PBEsol run on rhombohedral SnPb4Se2Te3 in R3m finished: min. optical phonon freq. at Γ (imag. as negative) = 32.10 1/cm
r2SCAN+SOC run on hexagonal LaHBr2 in P6_3/mmc, p-type carriers finished: (S²σ/τ)_max at T = 600 K = 23 ×10¹⁰ W/(m K² s), (S²σ/τ)_max at T = 900 K = 25 ×10¹⁰ W/(m K² s)
PBEsol+DMFT run on Mn4N in Pm-3m, -1.6% uniaxial strain along [111] finished: long-time d-shell moment in the paramagnet (maximum over sites) = 2.962 μ_B, max. d-shell μ_inst = 3.331 μ_B
AM05 run on cubic FeCo2Ga in Fm-3m finished: mean density of states in a window of roughly ±0.4 eV centred on EF = 0.514 states/eV per atom, spin polarization P close to the Fermi level = -13.08 %, maximum site-projected spin moment = 2.770 μ_B